Hf4C2Se (space group R-3m) | r2SCAN | ⟨V_Bader⟩(Hf): 15.3 Å³ | ⟨V_Bader⟩(C): 14.5 Å³ | ⟨V_Bader⟩(Se): 22.9 Å³
Zr4ZnP (space group P4/mcc) | r2SCAN | ⟨V_Bader⟩(Zr): 18.7 Å³ | ⟨V_Bader⟩(Zn): 20.3 Å³ | ⟨V_Bader⟩(P): 20.3 Å³
Ra4NpN5 (space group I4) | r2SCAN | ⟨V_Bader⟩(Ra): 29.1 Å³ | ⟨V_Bader⟩(Np): 16.2 Å³ | ⟨V_Bader⟩(N): 17.3 Å³
VMo2Te6 (space group C2/m) | r²SCAN+rVV10 | ⟨V_Bader⟩(V): 11.8 Å³ | ⟨V_Bader⟩(Mo): 15.5 Å³ | ⟨V_Bader⟩(Te): 32.2 Å³
Tl2PdI2Br2 (space group Pmm2) | r²SCAN+rVV10 | ⟨V_Bader⟩(Tl): 31.2 Å³ | ⟨V_Bader⟩(Pd): 23.7 Å³ | ⟨V_Bader⟩(I): 42.6 Å³ | ⟨V_Bader⟩(Br): 34.6 Å³
SrMg6In2 (space group P4/mmm) | r2SCAN | ⟨V_Bader⟩(Sr): 22.4 Å³ | ⟨V_Bader⟩(Mg): 18.3 Å³ | ⟨V_Bader⟩(In): 49.9 Å³
YWN3 (space group Cmcm) | r2SCAN | ⟨V_Bader⟩(Y): 12.6 Å³ | ⟨V_Bader⟩(W): 11.9 Å³ | ⟨V_Bader⟩(N): 14.5 Å³
Cu2HgSnTeS3 (space group Cm) | r2SCAN | ⟨V_Bader⟩(Cu): 14.9 Å³ | ⟨V_Bader⟩(Hg): 25.5 Å³ | ⟨V_Bader⟩(Sn): 21.0 Å³ | ⟨V_Bader⟩(Te): 34.6 Å³ | ⟨V_Bader⟩(S): 25.4 Å³
CaLaRhPt (space group Amm2) | r2SCAN | ⟨V_Bader⟩(Ca): 13.6 Å³ | ⟨V_Bader⟩(La): 22.5 Å³ | ⟨V_Bader⟩(Rh): 26.7 Å³ | ⟨V_Bader⟩(Pt): 30.2 Å³
RuTeSe (space group Fdd2) | r2SCAN | ⟨V_Bader⟩(Ru): 16.7 Å³ | ⟨V_Bader⟩(Te): 24.3 Å³ | ⟨V_Bader⟩(Se): 21.6 Å³
Cs5TlCl6 (space group C2/m) | r²SCAN+rVV10 | ⟨V_Bader⟩(Cs): 39.5 Å³ | ⟨V_Bader⟩(Tl): 34.9 Å³ | ⟨V_Bader⟩(Cl): 38.3 Å³
NaTl3U2S6 (space group C2/m) | r²SCAN+rVV10 | ⟨V_Bader⟩(Na): 9.3 Å³ | ⟨V_Bader⟩(Tl): 29.8 Å³ | ⟨V_Bader⟩(U): 19.9 Å³ | ⟨V_Bader⟩(S): 29.4 Å³